## rock-salt CsBr (Fm-3m)
r²SCAN+rVV10 results
net spin moment: 0.00 Bohr magnetons per atom

## monoclinic Na₁₁Pt₂Au₇ (C2/m)
r2SCAN results
net spin moment: 0.00 Bohr magnetons per atom

## hexagonal YbGa₂ (P6₃/mmc)
r2SCAN results
net spin moment: 0.00 Bohr magnetons per atom

## orthorhombic Nb₂WBC (Cmcm)
r2SCAN results
net spin moment: 0.00 Bohr magnetons per atom

## monoclinic K₂V₂Br₅F (P2₁)
r2SCAN results
net spin moment: 0.00 Bohr magnetons per atom

## orthorhombic ScSCl (Pmmn)
rev-vdW-DF2 results
net spin moment: 0.00 Bohr magnetons per atom

## inverse spinel Co₂TiO₄ (Imma)
r²SCAN+U+rVV10 results
net spin moment: 0.00 Bohr magnetons per atom

## rhombohedral Ba₅CdC₁₂O₁₂N₁₂ (R3̄)
r²SCAN+rVV10 results
net spin moment: 0.00 Bohr magnetons per atom

## cubic TlSb (Fm3̄m)
PBE results
net spin moment: 0.00 Bohr magnetons per atom

## YCo4P2 (P42/mnm)
r2SCAN results
remark: the magnetic order is undecided
net spin moment: 0.80 Bohr magnetons per atom

## Ba2HfTe4 (C2/m)
r²SCAN+rVV10 results
net spin moment: 0.00 Bohr magnetons per atom

## trigonal LiScSe₂ (P3m1)
r2SCAN results
net spin moment: 0.00 Bohr magnetons per atom